Calculated properties

Task: estimate the r²SCAN result for Cu4ZnCdSn2S8 (space group C2).
Answer: volume of the unit cell 656.1 Å³, number of atoms in the cell 32 and volume per atom 20.50 Å³

Task: estimate the PBE+D3(BJ) result for W2V2S5Te3 (space group Cm).
Answer: volume of the unit cell 463.5 Å³ and number of formula units Z 2

Q: What does r²SCAN give for BaScOsO6 (space group P312)?
A: The volume of the unit cell is 139.5 Å³ and the number of atoms in the cell is 9.

Q: What does r²SCAN give for CsCm2Ti2NbO10 (space group Cm)?
A: The volume of the unit cell (32 atoms) is 456.6 Å³ and the volume per atom is 14.27 Å³.

Q: What does PBEsol give for Li4AuNI2 (space group Immm)?
A: The volume of the unit cell is 329.3 Å³, the number of formula units Z is 2 and the volume per atom is 20.58 Å³.

Q: What does PET-OMat-S (machine-learned potential) give for Be3ZnS2Se2 (space group R3m)?
A: The volume of the unit cell (hexagonal axes) is 416.2 Å³, the number of atoms in the cell is 24 and the volume per atom is 17.34 Å³.

Q: What does EAM (force field) give for PdPtCu5 (space group Cm)?
A: The volume of the unit cell is 177.4 Å³ and the number of formula units Z is 2.

Q: What does r2SCAN+U give for MoAsO4 (space group Cc)?
A: The volume of the unit cell is 310.1 Å³ and the number of atoms in the cell is 24.

Task: estimate the HSE06 result for HfTaSi2CGe3 (space group Cm).
Answer: volume of the unit cell (16 atoms) 293.1 Å³

Task: estimate the PBEsol result for YAlWO6 (space group P312).
Answer: volume of the unit cell 105.1 Å³ and number of formula units Z 1

Q: What does SevenNet-l3i5 (machine-learned potential) give for Hf2SnSiO8 (space group P-1)?
A: The volume of the unit cell is 136.7 Å³, the number of atoms in the cell is 12 and the volume per atom is 11.39 Å³.

Task: estimate the r2SCAN+D3(BJ) result for antiperovskite Ca3SnO (space group Pm-3m).
Answer: volume of the unit cell (Z = 1) 110.4 Å³

Q: What does PBEsol give for SnSbAs2 (space group Cm)?
A: The volume of the unit cell is 193.6 Å³ and the number of formula units Z is 2.

Task: estimate the r²SCAN result for NaBeSb (space group P-6m2).
Answer: volume of the unit cell 71.33 Å³, number of atoms in the cell 3 and volume per atom 23.78 Å³

Task: estimate the PBE result for lithium indium telluride (space group P-4m2).
Answer: volume of the unit cell (Z = 1) 135.0 Å³

Task: estimate the PBEsol result for AuTaF6 (space group P42/mcm).
Answer: volume of the unit cell 240.8 Å³ and number of formula units Z 2

Q: What does r²SCAN give for Re2Zn (space group P63/mmc)?
A: The volume of the unit cell (6 atoms) is 87.06 Å³ and the volume per atom is 14.51 Å³.

Q: What does PBE give for Ba2PbHf3O9 (space group P4/mmm)?
A: The volume of the unit cell is 219.9 Å³, the number of atoms in the cell is 15 and the volume per atom is 14.66 Å³.

Task: estimate the r2SCAN+rVV10 result for Ba2TiPbO6 (space group Amm2).
Answer: volume of the unit cell 288.0 Å³ and number of formula units Z 2

Q: What does r²SCAN give for Zr4Pt2O (space group Fd-3m)?
A: The volume of the unit cell (Z = 16) is 1967 Å³ and the volume per atom is 17.56 Å³.

Q: What does r²SCAN give for CuAl3 (space group C2/m)?
A: The volume of the unit cell is 117.3 Å³ and the number of atoms in the cell is 8.

Task: estimate the r²SCAN result for BaV2O5(SeO3) (space group Pnma).
Answer: volume of the unit cell (48 atoms) 680.2 Å³

Q: What does PBEsol give for SrCa2Mg6N6 (space group P-31m)?
A: The volume of the unit cell is 202.0 Å³ and the number of formula units Z is 1.

Task: estimate the LDA result for CuO (space group P42/mmc).
Answer: volume of the unit cell (Z = 2) 41.38 Å³ and volume per atom 10.35 Å³

Q: What does HISS give for tungsten trioxide (space group Pbcm)?
A: The volume of the unit cell (Z = 4) is 218.4 Å³ and the volume per atom is 13.65 Å³.

Q: What does r²SCAN give for orthorhombic neodymium manganite?
A: The volume of the unit cell is 235.6 Å³ and the number of atoms in the cell is 20.

Task: estimate the r2SCAN+U result for double perovskite La2NiIrO6.
Answer: volume of the unit cell (20 atoms) 248.8 Å³ and volume per atom 12.44 Å³

Q: What does r²SCAN give for KCuCoSe3 (space group P21/m)?
A: The volume of the unit cell (12 atoms) is 259.7 Å³.

Q: What does PET-MAD-S 1.6 (machine-learned potential) give for HgCdSSe (space group R3m)?
A: The volume of the unit cell (hexagonal axes, 12 atoms) is 329.9 Å³ and the volume per atom is 27.49 Å³.

Task: estimate the r2SCAN+D3(BJ) result for TiPt2S2Se4 (space group P-3m1).
Answer: volume of the unit cell (9 atoms) 187.7 Å³ and volume per atom 20.86 Å³

Task: estimate the PBEsol result for CdMgZn2S2Se2 (space group P2).
Answer: volume of the unit cell 183.7 Å³ and number of formula units Z 1

Task: estimate the SCAN result for Al2PSb (space group P-4m2).
Answer: volume of the unit cell 97.93 Å³ and number of atoms in the cell 4